Calculated properties

Calculations on CuMg4O5 in I4/mmm with DFT (r2SCAN) yield a computed whole band gap of the insulating spin of 3.07 eV.
Calculations on EuCo3O6 in C2/m with r²SCAN+U yield a computed whole band gap of the insulating spin of 2.85 eV.
With DFT (r2SCAN), we obtain for Cs2Mg3AcF12 in R-3m a computed whole band gap of the insulating spin of 8.26 eV.
Calculations on K2Mg3AcF12 in R-3m with DFT (r2SCAN) yield a computed whole band gap of the insulating spin of 8.19 eV.